Calculations on ZrTi3Si3Ge (#6) with PET-OMAD-S (machine-learned potential) yield a cell volume V of 124.3 Å³, a number of formula units Z of 1 and a volume per atom of 15.53 Å³.
With GGA-PBEsol, we obtain for Nb3Fe3Ni3InGa2 (#44) a volume of the conventional unit cell (24 atoms) of 320.7 Å³ and a volume per atom of 13.36 Å³.
With GGA-PBEsol, we obtain for NbRuB (#189) a unit cell volume of 108.4 Å³ and a number of atoms in the cell of 9.
With MACE-MPA-0 (machine-learned potential), we obtain for ScIn2AlN4 (#139) a cell volume of 186.1 Å³, a number of atoms in the cell of 16 and a volume per atom of 11.63 Å³.
With r2SCAN meta-GGA, we obtain for orthorhombic perovskite NaMnF3 a unit cell volume of 251.0 Å³ and a number of atoms in the cell of 20.
Calculations on Ag8Mn7ThF48 (#1) with r2SCAN+U yield a unit-cell volume of 842.2 Å³ and a number of formula units Z of 1.
Calculations on Hf3Ti3Mo2WCu3 (#44) with SOGGA yield a unit cell volume (Z = 2) of 377.5 Å³.
With GGA-PBEsol, we obtain for Hf4PtCu (#123) a conventional cell volume of 111.2 Å³ and a number of atoms in the cell of 6.
Calculations on Hf3ZrPd4Ge4 (Cm) with GGA-PBEsol yield a cell volume V of 410.4 Å³, a number of formula units Z of 2 and a volume per atom of 17.10 Å³.
Calculations on SrGa2P2 (#166) with rev-vdW-DF2 yield a unit cell volume (hexagonal axes) of 338.0 Å³ and a number of atoms in the cell of 15.
With GGA-PBEsol, we obtain for Li2SnPbBr6 (#6) a unit cell volume (Z = 1) of 313.7 Å³ and a volume per atom of 31.37 Å³.
With GGA-PBEsol, we obtain for InCu7O4 (#10) a unit cell volume of 165.9 Å³ and a number of atoms in the cell of 12.
With RPBE, we obtain for Rb (#229) a unit-cell volume (2 atoms) of 201.1 Å³.
Calculations on BaSeP2O8 (#12) with SevenNet-0 (machine-learned potential) yield a cell volume V (Z = 2) of 346.4 Å³.
Calculations on Sb2S3 (#12) with PET-OMat-S+D3(BJ) (machine-learned potential) yield a conventional cell volume (Z = 4) of 478.0 Å³ and a volume per atom of 23.90 Å³.
With rev-vdW-DF2, we obtain for HfSn2S2TeSe3 (#8) a unit-cell volume of 468.8 Å³ and a number of formula units Z of 2.
With r2SCAN+rVV10, we obtain for Bi2S5 (#194) a volume of the conventional unit cell of 342.2 Å³, a number of atoms in the cell of 14 and a volume per atom of 24.44 Å³.
With GGA-PBEsol, we obtain for In4AlSb5 (#8) a cell volume of 669.5 Å³ and a number of formula units Z of 2.
With r2SCAN meta-GGA, we obtain for NdMg6Pt3 (#187) a cell volume V (Z = 1) of 206.4 Å³ and a volume per atom of 20.64 Å³.
Calculations on Eu2LuNbO6 (#14) with r2SCAN meta-GGA yield a volume of the unit cell of 271.2 Å³, a number of formula units Z of 2 and a volume per atom of 13.56 Å³.
With r2SCAN meta-GGA, we obtain for InTaO2 (Pm) a volume of the unit cell (76 atoms) of 1307 Å³.
With GGA-PBE, we obtain for Ba2LaNbO6 (C2/m) a conventional cell volume of 330.0 Å³, a number of formula units Z of 2 and a volume per atom of 16.50 Å³.
Calculations on Li2AgIn (F-43m) with WC yield a volume of the unit cell (16 atoms) of 275.4 Å³ and a volume per atom of 17.21 Å³.
Calculations on CuCa2GaSe4 (I-42m) with PET-OMat-S (machine-learned potential) yield a unit-cell volume (Z = 2) of 459.6 Å³.